Q: What does DFT-r2SCAN give for In2Ba3F12 (space group P4/mbm)?
A: The conventional cell volume (Z = 2) is 514.4 Å³.

Q: What does SevenNet-l3i5 (machine-learned potential) give for AlScYLaO6 (space group I-4)?
A: The cell volume V (20 atoms) is 237.4 Å³.

Q: What does DFT-PBEsol give for GaCuSr (space group P63/mmc)?
A: The cell volume V (6 atoms) is 137.2 Å³.

Task: estimate the DFT-PBE result for SnGe (space group F-43m).
Answer: cell volume 241.2 Å³ and number of formula units Z 4

Task: estimate the PET-MAD-S 1.6 (machine-learned potential) result for NiPdGeSi (space group Pmc21).
Answer: unit cell volume 112.3 Å³ and number of formula units Z 2

Q: What does rev-vdW-DF2 give for Os2NaO2Br6 (space group Immm)?
A: The conventional cell volume (Z = 2) is 510.0 Å³ and the volume per atom is 23.18 Å³.

Q: What does DFT-r2SCAN give for Pd17Ba2 (space group R-3m)?
A: The unit cell volume (hexagonal axes, 57 atoms) is 1006 Å³ and the volume per atom is 17.65 Å³.

Q: What does DFT-HSE06 give for Rh4Ti4AsP3 (space group P-43m)?
A: The conventional cell volume is 187.8 Å³, the number of formula units Z is 1 and the volume per atom is 15.65 Å³.

Q: What does DFT-r2SCAN give for MgSr2Sb2 (space group Cmc21)?
A: The unit cell volume is 686.1 Å³ and the number of formula units Z is 4.

Task: estimate the DFT-r2SCAN result for Zn2PbSTe2 (space group Imm2).
Answer: volume of the unit cell (Z = 2) 365.9 Å³

Task: estimate the vdW-DF3-opt2 result for 3R-tantalum disulphide.
Answer: unit cell volume (hexagonal axes, 9 atoms) 172.6 Å³ and volume per atom 19.18 Å³

Task: estimate the DFT-r2SCAN result for Th2Sc3CsSe6 (space group P-3m1).
Answer: unit cell volume (12 atoms) 299.8 Å³

Q: What does MS2 give for CoRu2Ta (space group P4/mmm)?
A: The unit cell volume is 53.71 Å³ and the number of formula units Z is 1.

Task: estimate the DFT-PBE result for Nb3WAl2C2 (space group P3m1).
Answer: cell volume V (8 atoms) 114.4 Å³

Q: What does DFT-PBEsol give for CdMg2O3 (space group C2/c)?
A: The unit-cell volume is 256.9 Å³, the number of atoms in the cell is 24 and the volume per atom is 10.70 Å³.

Q: What does PET-MAD-S 1.6 (machine-learned potential) give for ReCsN2F2 (space group C2/c)?
A: The unit-cell volume is 466.7 Å³ and the number of formula units Z is 4.